Computed values

YMgPt₂Sb₂ (space group P4̄m2, #115) by PET-OMAD-S (machine-learned potential) => cell volume V 132.3 Å³, number of atoms in the cell 6
Zn₄In₃Al₃Sb₂N₁₂ (space group P1, #1) by r2SCAN+rVV10 => unit cell volume 305.0 Å³, number of formula units Z 1, volume per atom 12.71 Å³
RuPt₆Ni (space group P4/mmm, #123) by PBEsol => cell volume V (8 atoms) 114.1 Å³, volume per atom 14.26 Å³
FeCo₂In₄ (space group I4/mmm, #139) by HSE06 (remark: doubtful: the cell isn't fully relaxed) => volume of the unit cell (Z = 2) 270.7 Å³, volume per atom 19.33 Å³
FeZn (space group P4/nmm, #129) by r2SCAN => unit-cell volume (Z = 2) 51.16 Å³
KLiYF₅ (space group P2₁/c, #14) by r2SCAN => volume of the unit cell (Z = 4) 433.3 Å³
BaBe(OH)₄ (space group P1̄, #2) by r2SCAN+rVV10 => cell volume V 193.4 Å³, number of atoms in the cell 20
fluorite-type SnO₂ (space group Fm3̄m, #225) by LDA => unit cell volume 129.2 Å³, number of formula units Z 4